{"formula": "NpNi5", "sg": "P6/mmm, #191", "xc": "r2SCAN", "cell volume (6 atoms) [Å³]": 79.62}
{"formula": "YScIn2N4", "sg": "P4/mmm, #123", "xc": "PBEsol", "unit-cell volume (Z = 1) [Å³]": 102.0}
{"formula": "AgAsO3", "sg": "R3m, #160", "xc": "SevenNet-l3i5 (machine-learned potential)", "volume of the conventional unit cell (hexagonal axes) [Å³]": 237.9, "number of atoms in the cell": 15}
{"formula": "Al2BAs3", "sg": "P3m1, #156", "xc": "PBEsol", "unit cell volume (12 atoms) [Å³]": 237.4}
{"formula": "CsInCl4", "sg": "I41/a", "xc": "r2SCAN+rVV10", "cell volume V (24 atoms) [Å³]": 829.0}
{"formula": "In3Te2", "sg": "P-3m1, #164", "xc": "r2SCAN", "unit cell volume (5 atoms) [Å³]": 163.8, "volume per atom [Å³]": 32.76}
{"formula": "SrPuF6", "sg": "Fm-3m, #225", "xc": "r2SCAN", "volume of the unit cell (Z = 4) [Å³]": 760.6}
{"formula": "ordered Cd0.75Hg0.25S", "sg": "P3m1, #156", "xc": "PBEsol", "volume of the unit cell (8 atoms) [Å³]": 199.9}